Calculated properties

Task: estimate the AM05 result for tetragonal AgSrSi₃ [No. 107].
Answer: conventional cell volume (Z = 2) 193.6 Å³

Q: What does PBEsol give for KTlSn2Br6 [R3]?
A: The unit cell volume (hexagonal axes, 30 atoms) is 1084 Å³.

Q: What does LDA give for tetragonal PbCuAgSiTe₄ [No. 82]?
A: The cell volume V is 478.2 Å³ and the number of formula units Z is 2.

Task: estimate the r2SCAN result for tetragonal NiFeMn₂ [No. 123].
Answer: conventional cell volume (Z = 1) 48.20 Å³

Q: What does PET-OMAD-S (machine-learned potential) give for orthorhombic Sn₃CdZn₂Sr₃Ba₃ [No. 44]?
A: The volume of the conventional unit cell (Z = 2) is 790.6 Å³.

Task: estimate the PBEsol result for orthorhombic TaY₂P₃O [No. 71].
Answer: unit cell volume (Z = 2) 270.1 Å³

Q: What does PBE give for tetragonal LiSi (lithium monosilicide) [No. 88]?
A: The unit cell volume (32 atoms) is 501.1 Å³.

Q: What does r2SCAN give for SnGe5 [Cmc21]?
A: The unit cell volume (Z = 4) is 591.6 Å³.

Task: estimate the HSE06+D3 result for rhombohedral SnEr₂I₂ [No. 166].
Answer: unit cell volume (hexagonal axes, Z = 3) 488.0 Å³

Task: estimate the MACE-MPA-0 (machine-learned potential) result for hexagonal Nb₂Al [No. 194].
Answer: unit cell volume 102.7 Å³, number of atoms in the cell 6 and volume per atom 17.11 Å³

Q: What does LDA give for tetragonal SrTiO₃ (STO) [No. 99]?
A: The unit cell volume is 57.67 Å³, the number of formula units Z is 1 and the volume per atom is 11.53 Å³.

Q: What does r2SCAN give for tetragonal Sc₂Rb₂As₂S [No. 139]?
A: The unit cell volume is 408.5 Å³ and the number of formula units Z is 2.

Task: estimate the r2SCAN result for triclinic Ag₂HP₃O₉ [No. 2].
Answer: unit cell volume (Z = 2) 365.4 Å³ and volume per atom 12.18 Å³

Q: What does r2SCAN+rVV10 give for monoclinic BiFr₄Br [No. 15]?
A: The volume of the unit cell is 1322 Å³ and the number of atoms in the cell is 24.

Task: estimate the vdW-DF-cx result for PdNiSi [F-43m].
Answer: cell volume (Z = 4) 172.0 Å³ and volume per atom 14.33 Å³

Q: What does PBE+D3(BJ) give for rhombohedral InSbTe₃ [No. 160]?
A: The volume of the conventional unit cell (hexagonal axes) is 461.9 Å³ and the number of formula units Z is 3.

Q: What does r2SCAN give for yuanjiangite (SnAu)?
A: The unit cell volume is 92.00 Å³ and the number of atoms in the cell is 4.

Q: What does r2SCAN give for tetragonal SnNiAg [No. 129]?
A: The unit cell volume is 105.7 Å³ and the number of atoms in the cell is 6.

Q: What does PBE give for trigonal HfSi₄C₅ [No. 156]?
A: The volume of the unit cell (10 atoms) is 115.6 Å³ and the volume per atom is 11.56 Å³.

Task: estimate the r2SCAN+rVV10 result for NaGdBi [I4/mmm].
Answer: unit-cell volume (12 atoms) 393.2 Å³ and volume per atom 32.77 Å³

Q: What does r2SCAN give for orthorhombic ordered Na₀.₂₅Rb₀.₇₅H [No. 47]?
A: The unit cell volume (8 atoms) is 190.7 Å³.

Q: What does r2SCAN give for antifluorite magnesium stannide?
A: The cell volume V (12 atoms) is 309.1 Å³ and the volume per atom is 25.76 Å³.

Q: What does PBEsol give for Hf2ZrRh6Ga3 [Immm]?
A: The volume of the conventional unit cell is 363.1 Å³ and the number of atoms in the cell is 24.

Q: What does SevenNet-l3i5+D3(BJ) (machine-learned potential) give for triclinic SbBr₃ (antimony tribromide) [No. 2]?
A: The unit cell volume is 266.9 Å³, the number of atoms in the cell is 8 and the volume per atom is 33.37 Å³.

Task: estimate the r2SCAN result for rhombohedral Be₆Ni₁₂Ba [No. 166].
Answer: cell volume V (hexagonal axes, Z = 3) 638.4 Å³

Task: estimate the r2SCAN result for La2CuGe [P21/m].
Answer: volume of the conventional unit cell (8 atoms) 210.8 Å³ and volume per atom 26.35 Å³

Q: What does PET-MAD-S 1.6 (machine-learned potential) give for monoclinic ordered Sc₀.₇₅Al₀.₂₅N [No. 11]?
A: The cell volume (16 atoms) is 168.5 Å³.

Q: What does PBEsol give for orthorhombic ordered TaW₀.₅Mo₀.₅P₂ [No. 38]?
A: The unit cell volume (16 atoms) is 236.9 Å³.

Task: estimate the r2SCAN+rVV10 result for tetragonal ordered YMg₀.₇₅Zn₀.₂₅ [No. 123].
Answer: unit cell volume (8 atoms) 209.1 Å³

Q: What does PBE give for rhombohedral ordered PbSe₀.₅Te₀.₅ [No. 166]?
A: The cell volume V (hexagonal axes, 12 atoms) is 393.4 Å³ and the volume per atom is 32.79 Å³.

Q: What does PBEsol give for Be4TeO3 [Amm2]?
A: The cell volume (Z = 2) is 165.2 Å³.

Q: What does vdW-DF3-opt2 give for orthorhombic GaBiSe₃ [No. 40]?
A: The cell volume V is 579.8 Å³ and the number of formula units Z is 4.